Simulation summary

With HSE, we obtain for a KNaZnO2(110) slab (C2/c, #15) (9.7 Å thick layer) a calculated smallest direct gap of 2.708 eV. With r²SCAN, we obtain for Sc2PdSn (P21/m, #11) an electrons per atom (filled shells, Sn 5p) of 3.4 and a band centre from the Fermi level (filled shells, Sn 5p) of -2.62 eV. With HSE06+D3(BJ), we obtain for NbPt3S8 (P-3m1, #164) a density of states within about 0.4 eV of the Fermi level of 0.131 states/eV per atom. With r²SCAN, we obtain for LiYCu2As2 (P-3m1, #164) an absorption of a small sphere in water (400 to 700 nm) of 12 μm²/μm³ and an absorption of a small sphere in water (700 to 1350 nm) of 3.4 μm²/μm³. Calculations on P42/mnm GeO2(110) on Fdd2 Ba3P4(110) with r2SCAN+rVV10 with HSE06 band edges yield a valence offset (film less substrate) of -3.44 eV and a conduction offset (film less substrate) of -0.76 eV. With r²SCAN, we obtain for 27R-SiC (R3m) a largest longitudinal e of 0.09 C/m², a largest longitudinal d of 0.2 pC/N, a largest shear d of 0.2 pC/N, a size of hydrostatic d of 0.1 pC/N, a largest longitudinal g of 1.9 mV m/N and a largest thickness coupling k2 of 0.0 %. With r²SCAN, we obtain for Au7GaSn2Sb2 (I4/mmm) a field gradient Vzz (Ga) of 3.43 ×10²¹ V/m², a field gradient's asymmetry (Ga) of 0.00, a quadrupole coupling size (Ga) of 14.2 MHz, a highest NQR line (Ga) of 7.09 MHz, a field gradient Vzz (Sn) of -16.2 ×10²¹ V/m² and a field gradient's asymmetry (Sn) of 0.00. Calculations on SrMg5Pt2 (Immm, #71) with r²SCAN yield a reflectance (450 nm) of 63 %, a reflectance (550 nm) of 68 %, a reflectance (633 nm) of 72 % and a reflectance (650 nm) of 72 %. Calculations on Ca2Ni5Si4 (Fmmm) with r²SCAN yield an elastic constant (C11) of 189 GPa, an elastic constant (C12) of 67.4 GPa, an elastic constant (C13) of 129 GPa, an elastic constant (C22) of 135 GPa, an elastic constant (C23) of 84.8 GPa and an elastic constant (C33) of 183 GPa. With r²SCAN, we obtain for PbZn(SO4)2 (R-3, #148) an electrons per atom (filled shells, Pb 6s) of 2.0, a band centre from the valence band top (filled shells, Pb 6s) of -5.18 eV, an electrons per atom (filled shells, Pb 6p) of 0.8, a band centre from the valence band top (filled shells, Pb 6p) of -3.59 eV, an electrons per atom (filled shells, Zn 3d) of 10 and a band centre from the valence band top (filled shells, Zn 3d) of -3.64 eV. With r²SCAN, we obtain for AgAsSeO6 (P312, #149) (T = 600 K) a frequency below which heat is carried (50%) of 194 cm-1 and a frequency below which heat is carried (90%) of 422 cm-1. Calculations on PaMoO5 (C2/c, #15) with r²SCAN yield an electrons per atom (filled shells, O 2p) of 4.7 and a band centre from the valence band top (filled shells, O 2p) of -4.58 eV. Calculations on HgZn3S2Te2 (R3m, #160) with MACE-MPA-0 (machine-learned potential) yield an energy of formation of -0.4 eV per atom. With r2SCAN+U, we obtain for KAgPuCl6 (P-31c, #163) a volume of 32 Å³ per atom. With HSE, we obtain for MgHgZn3Se5 (R3m) (on the lattice of MgHgZn3S5) a calculated smallest direct gap of 1.713 eV. With PBEsol+DMFT, we obtain for Rh3PdPt2O6 (C2/m, #12) a largest lasting moment of a d shell in the paramagnet of 0.098 μB, a largest instantaneous moment of a d shell of 1.030 μB and a mass enhancement of the quasiparticles of 1.067. With r2SCAN+rVV10, we obtain for Mg4MnSe5 (Cm, #8) a mean Bader basin volume (Mg) of 6.8 Å³, a mean Bader basin volume (Mn) of 15.5 Å³ and a mean Bader basin volume (Se) of 43.1 Å³. Calculations on ZrMoS4 (C2/m, #12) with MS-PBEl yield a density of states within about 0.2 eV of the Fermi level of 0.622 states/eV per atom. Calculations on a C–S defect pair (C(Si)–S(O)) in alpha-quartz SiO2 (P3221, #154) with PBE0 (remark: C_Si–S_O can rearrange into a lower defect; the host may rearrange around C_Si–S_O(+2)) yield a transition level above valence band (+2/+1) of 1.67 eV. With r2SCAN with HSE06's shift, we obtain for glassy Al0.77Hf0.15Zr0.08O1.615 (remark: a learned potential made the glass) a calculated Tauc gap of 5.559 eV and a refractive index at 633 nm of 1.809. With r2SCAN+rVV10, we obtain for TmAgSn (P63mc) (remark: 4f moments left out) a net moment of 0.0 μB per atom. Calculations on ZnSb2O(PO4)2 (P212121, #19) with r²SCAN yield a mean electron mass of 6.20 electron masses. Calculations on GaAl2As2Sb (I-4m2, #119) (+0.75% uniaxial deformation along [100]) with GGA-PBEsol yield a lowest optical phonon at the zone centre (negative if imaginary) of 64.11 cm⁻¹, a mean lattice thermal conductivity at 300 K of 27.72 W/(m K), a lattice thermal conductivity across the c axis at 300 K of 30.29 W/(m K) and a mean lattice thermal conductivity at 300 K with a single isotope of each element of 28.10 W/(m K). Calculations on interstitial V in ScVO2(SeO3)2 (P21/c) with r2SCAN with HSE06 band edges yield a zero phonon line (hole capture at charge +1) of 2.53 eV and a relaxation energy (hole capture at charge +1) of 1.98 eV. Calculations on MgPdAl (Imma, #74) with r²SCAN yield a bulk modulus of 109 GPa. Calculations on La2Ir3Ge (R-3m, #166) with r²SCAN yield an elastic constant (C11) of 254 GPa, an elastic constant (C12) of 90.3 GPa, an elastic constant (C13) of 114 GPa, an elastic constant (C33) of 274 GPa, an elastic constant (C44) of 7.6 GPa and an elastic constant (C14) of -5.3 GPa. With r²SCAN, we obtain for BaZr(AsO4)2 (P-3) an electron mass (in the ab plane) of 1.4 m_e and an electron mass (along c) of 5.1 m_e. With r2SCAN+U, we obtain for Ba2FeTeO6 (C2/m) a distance to the next valence band of its spin of 0.08 eV. With r²SCAN, we obtain for CoNi5 (P4/mmm, #123) (+1.6% uniaxial deformation along [110]) a density of states within about 0.2 eV of the Fermi level of 1.073 states/eV per atom, a spin polarisation near the Fermi level of -75.50 %, a largest spin moment on one atom of 1.986 μB, an energy relative to the unstrained cell of 1.443 meV/atom and a uniaxial stress, positive in tension of 2.650 GPa. Calculations on a Mg8Pd2Zn(100) slab (C2/m, #12) (half a layer of Zn termination above Mg) with r²SCAN yield a surface energy of 1.0 J/m². Calculations on PbUF6 (Cmme) with r2SCAN+U yield an electron mass (along b) of 18 m_e. Calculations on Nb2TiMo (P4/mmm, #123) with PET-OMat-S (machine-learned potential) yield a bulk modulus of 159 GPa.